DFT results

Compound; Symmetry; Case; Theory; Result
CaTiNbIr2; I-4m2; -; DFT-r2SCAN; "zz component of the Ca electric-field-gradient tensor in its principal axis system 1.86 ×10²¹ V/m²; (Vxx − Vyy)/Vzz at the Ca site 0.00; Ca NQCC (absolute value) 1.84 MHz; highest-frequency Ca NQR line 0.394 MHz; zz component of the Ti electric-field-gradient tensor in its principal axis system 4.82 ×10²¹ V/m²; (Vxx − Vyy)/Vzz at the Ti site 0.00"
LaNiPtGa2; P4/nmm, #129; -; DFT-r2SCAN; "zz component of the La electric-field-gradient tensor in its principal axis system 4.18 ×10²¹ V/m²; (Vxx − Vyy)/Vzz at the La site 0.00; La NQCC (absolute value) 20.8 MHz; highest-frequency La NQR line 4.47 MHz; zz component of the Ni electric-field-gradient tensor in its principal axis system 3.78 ×10²¹ V/m²; (Vxx − Vyy)/Vzz at the Ni site 0.00"
K6NbTlAs4; Pnma, #62; -; r²SCAN+rVV10; "energy above the convex hull 0.0 meV atom⁻¹; atomization energy per atom 2.87 eV/atom; density 3.74 g/cm3; DFT+SOC formation energy -0.628 eV/atom"
Cs2V5O13; I4mm, #107; -; r²SCAN+U; total magnetic moment per atom 0.0 Bohr magnetons per atom
Swarts reagent; Ama2, #40; -; GW (G₀W₀@PBEsol); calculated minimum direct band gap 7.330 eV
indium triphosphide; R-3m, #166; -; HSE06 with spin–orbit coupling; "thermopower of the undoped material at 300 K assuming DOS-proportional scattering -25 μV/K; thermopower of the undoped material at 600 K assuming DOS-proportional scattering -55 μV/K; thermopower of the undoped material at 900 K assuming DOS-proportional scattering -73 μV/K"
Ba2FeO2F2; I4/mmm; -; r²SCAN+rVV10; total magnetic moment per atom 0.6 Bohr magnetons per atom
BiGaTeO6; P312, #149; Ge incorporated on the Ga sublattice, 1/6 substitution; PET-MAD-S 1.6 (machine-learned potential); substitution energy 0.6 eV
Cd7Se5Te2; I-4m2; -; DFT-HSE06; "calculated largest gap near EF 1.261 eV; calculated gap between the highest occupied and lowest unoccupied levels 1.261 eV"
Pt5AgP; P4/mmm, #123; -; PBEsol with spin–orbit coupling; "superconducting gap Δ 0.10 meV; London length λL 54 nm; coherence length 500 nm; renormalized Sommerfeld coefficient γ0(1 + λep) 20 mJ/(K² mol of formula units); total DOS at the Fermi level (both spins) 0.83 per eV per atom; plasma frequency 4.4 eV"
elemental magnesium(110) slab; I4/mmm, #139; top layer Mg, then Mg; DFT-r2SCAN; Δz of surface Mg (positive away from the slab center) 0.02 Å
Cr5SnSe8; Cm; -; DFT-r2SCAN; "plasma frequency ωp 0.97 eV; root mean square (RMS) electron velocity on the Fermi surface 1.78 ×10⁵ m/s; ρ·λ 104 ×10⁻¹⁶ Ω m²; minimum plasma energy ħω_p 0.41 eV; maximum plasma energy ħω_p 1.49 eV; ρ0λ along the best axis 46.9 ×10⁻¹⁶ Ω m²"